Calculated properties

HSEsol run on Hf2Mn3Ir [R-3m] (remark: not the ground state) finished: net moment per formula unit = 8.3 μB
r²SCAN run on Si₈BAs [I4̄] finished: magnetic moment per formula unit = 0.00 μB
r2SCAN+rVV10 run on FeCoRhSbAs₄ [P6₃mc] finished: total magnetic moment = 0.00 μB per formula unit
AM05 run on triclinic CuWO₄ [P1̄] (remark: in its own antiferromagnetic order) finished: total spin moment per formula unit = 0.00 μB
r²SCAN run on CuHf3S6 [P31m] finished: net magnetic moment per f.u. = 0.00 μ_B
PBE run on V4C3 [R-3m] finished: magnetic moment per formula unit = 0.00 μB
optPBE-vdW run on FeCN₂ [P6̄m2] finished: magnetic moment = 0.00 μB per formula unit
r²SCAN run on Li₂Ir [P6₃/mmc] finished: net moment = 0.00 μB/formula unit
PBE+U run on ScFe2Al2O7 [C2/c] (remark: another spin order may be lower) finished: total spin moment per formula unit = 9.0 μB
r2SCAN+rVV10 run on KSc₁₂Mg₁₂B₄₂ [P6/mmm] finished: magnetic moment = 0.00 μB/formula unit
r2SCAN+U run on Sr₃MnFeO₇ [I4mm] (remark: the magnetic order is undecided) finished: magnetic moment = 7.00 μB per formula unit
MS2 run on NaCeP₂Se₆ [P2₁/c] finished: net magnetic moment per f.u. = 1.0 μ_B
r²SCAN run on Sr₃CdO₄ [Pm3̄m] finished: magnetic moment = 0.00 μB/formula unit
vdW-DF-cx run on Be3Te8SeO16F12 [Pm] finished: magnetic moment = 0.00 μB per formula unit
r²SCAN run on YSbS₃ [Pnma] finished: magnetic moment = 0.00 μB per formula unit
BLYP run on FeIr₄ [I4/m] (remark: not the ground state) finished: net magnetic moment per f.u. = 3.24 μ_B